formula & symmetry & system & theory & remark & result \\
\hline
α-quartz SiO2 & P3221 & Mg on Si's site next to interstitial F & hybrid DFT (HSE06) & Mg_Si–F_i(+1) can rearrange into a lower defect; the host may rearrange around Mg_Si–F_i(+1); Mg_Si–F_i can rearrange into a lower defect; the host may rearrange around Mg_Si(+1); a lower state of Mg_Si(+1) may be missing; F_i can rearrange into a lower defect & binding energy (positive if they attract) (Mg_Si(+1) + F_i(0) → Mg_Si–F_i(+1)) 1.62 eV \\
wurtzite GaN & P63mc & Li on Ga's site next to Zn on Ga's site & hybrid DFT (HSE06) & the host may rearrange around Li_Ga–Zn_Ga(+1); a lower state of Li_Ga–Zn_Ga(+1) may be missing & binding energy (positive if they attract) (Fermi level at the valence band's top) 1.49 eV \\
alpha-Al$_{2}$O$_{3}$ & - & complex of a La-for-Al substitution and a Hf-for-Al substitution & hybrid DFT (HSE06) & - & binding energy (positive if they attract) (Fermi level at mid-gap) 0.41 eV; binding energy (positive if they attract) (between neutral defects) 0.56 eV \\